DFT results

* Y12InGa6 (space group Im-3): r2SCAN highest ν_NQR(Ga) 6.26 MHz
* cubic manganese nitrate (space group Pa-3): HSE06 calculated Eg 4.30 eV